Computed values

## ordered ZnI1.5Br0.5 (Pmm2)
r2SCAN+rVV10 results
E_hull: 11 meV atom⁻¹
cohesion energy: 2.28 eV per atom
mass per unit volume: 4.85 g/cm^3
spin-orbit-corrected formation energy per atom: -0.734 eV per atom

## ZnSn2As3 (Cc)
r2SCAN+rVV10 results
remark: elastically unstable
mass per unit volume: 5.44 g/cm^3

## Al5Ge (Cmmm)
r2SCAN meta-GGA results
mean Bader atomic volume of aluminum: 14.9 Å³
mean Bader atomic volume of germanium: 22.7 Å³

## K2Mg3GeAs4 (C222)
HSE06 hybrid DFT results
theoretical VBM–CBM gap: 1.11 eV